First-principles data

Crystal & Symmetry & Functional & Remark & Total spin moment [μB/formula unit] \\
\hline
Pb3TiO6 & R3 & DFT-r2SCAN & - & 0.00 \\
LiTi$_{5}$C$_{4}$O$_{2}$ & P$\bar{3}$m1 & DFT-r2SCAN & - & 0.00 \\
MnCd$_{7}$SeTe$_{7}$ & Pmm2 & DFT-r2SCAN & another spin order may be lower & 5.00 \\
CuTiCl$_{6}$ & P$\bar{4}$2$_{1}$m & r2SCAN+U+rVV10 & the magnetic order is undecided & 1.00 \\
Mg$_{6}$Ti$_{2}$SiC & P3m1 & DFT-r2SCAN & - & 0.00 \\
HfVS$_{4}$ & C2/m & optB88-vdW & - & 1.00 \\
KBaBi & Pnma & HSE06+D3 & - & 0.00 \\
BaMn$_{2}$Ni$_{2}$As$_{3}$ & P$\bar{4}$m2 & DFT-r2SCAN & - & 7.03 \\
Cu$_{2}$Cd$_{3}$O$_{5}$ & Immm & r2SCAN+U & - & 0.00 \\
Sn$_{4}$W$_{7}$S$_{14}$Cl$_{8}$ & P3 & r2SCAN+rVV10 & - & 0.00 \\
trivanadium heptoxide (V$_{3}$O$_{7}$) & P6$_{3}$/m & r2SCAN+U & the magnetic order is undecided & 1.0 \\
SbCoF6 & R-3 & DFT-r2SCAN & other calculations of this phase find no net moment & 2.86 \\